Cu3Au-type Ir3Hf
functional: r²SCAN
CIE 1976 lightness: 75
colour parameter a*: 2
b*: 3
CIELAB chroma: 4

V2O3F2 [P-1]
functional: r2SCAN+U
d_NN(V–O): 1.67 angstrom
d_NN(V–F): 1.91 angstrom